Sc2FePd (P4/mmm); r2SCAN+SOC; local orbital moment on Sc for spin quantisation along the c axis: -0.002 μ_B; local orbital moment on Fe for spin quantisation along the c axis: 0.051 μ_B; local orbital moment on Pd for spin quantisation along the c axis: 0.000 μ_B; Sc orbital moment for magnetization along the a axis: -0.002 μ_B; Pd orbital moment for magnetization along the a axis: 0.007 μ_B
TiMoCo5Pt (Pmm2, #25); r²SCAN; atomic volume: 12 Å³/atom
ThPtSn (F-43m, #216); derived from AMSET without the carriers' screening of phonons (r2SCAN's bands fitted to HSE06's, with spin-orbit coupling), and from the phonons' Boltzmann equation (r2SCAN); maximum p-type thermoelectric figure of merit at 600 K (κL scaled from 300 K): 2.101
BaSrNH (R3m, #160); r²SCAN; NN Sr–N separation: 2.64 Å; NN Ba–N separation: 2.68 Å; NN Sr–H separation: 2.77 Å
Cs2SrMg2S4 (C2/m), +1.6% biaxial strain in the (001) plane; MACE-MPA-0+D3(BJ) (machine-learned potential); frequency of the lowest Γ-point optical mode (negative values denote imaginary frequencies): 38.94 cm-1
Sr3Bi2Te2S4 (R-3m, #166); r2SCAN+rVV10 and r2SCAN; Fröhlich polaron constant α of conduction electrons: 1.05; Eb (electron polaron): 25 meV; conduction-band polaron mass: 0.28 m_e; Fröhlich electron-phonon coupling parameter for holes: 2.06; hole polaron stabilization energy: 48 meV; polaronic hole mass: 1.5 m_e
KHIBr (Pm, #6); r2SCAN+rVV10 shifted to the HSE06 gap; refractive index at 589 nm in a direction 31° from the a axis: 1.62; refractive index for 589 nm light polarised parallel to the b-axis: 1.63; n(589 nm) at 41° from c: 1.94
Sr11Cd6Sb12 (C2/m, #12); r2SCAN+rVV10; average atomic basin volume of strontium from Bader analysis: 21.0 Å^3; average atomic basin volume of cadmium from Bader analysis: 24.9 Å^3; average atomic basin volume of antimony from Bader analysis: 46.1 Å^3
ScSbS3 (Pnma); r2SCAN+rVV10; E_f: -1.2 eV atom⁻¹
LaCo2Ge (P6_3/mmc, #194); r²SCAN; La 5d electron count per atom (filled states): 2.2; occupied La 5d band center relative to the Fermi level: -2.30 eV; La 4f electron count per atom (filled states): 0.2; occupied La 4f band center relative to the Fermi level: -1.88 eV; Co 3d electron count per atom (filled states): 7.8; occupied Co 3d band center relative to the Fermi level: -2.66 eV
ZnF2(101) on a Te2SO7(110) substrate; r2SCAN+rVV10 with HSE06 band edges; VBO (ZnF2 − Te2SO7): -1.74 eV; CBO (ZnF2 − Te2SO7): -0.408 eV
W2MnB2 (P4/mbm, #127); r2SCAN+SOC; local orbital moment on Mn for spin quantisation along the c axis: 0.101 μ_B; Mn orbital moment for magnetization along the a axis: 0.102 μ_B
PbGeSi3 (R3m, #160); PBEsol; E_f: 0.3 eV atom⁻¹
P-3m1 Ta2C(10-10) on P4/nmm InBi(001); r2SCAN+rVV10; W_sep: 2.44 J/m^2; shortest film–substrate distance: 2.54 Å; contact potential difference (CPD): -0.79 eV
NpS (Fm-3m); r²SCAN; atomic volume: 22 Å³/atom
ordered W0.5Mo0.5Si0.5Ge1.5 (Cm, #8); r²SCAN; electron-phonon coupling parameter: 0.115; electron mean free path at 300 K: 24.66 nm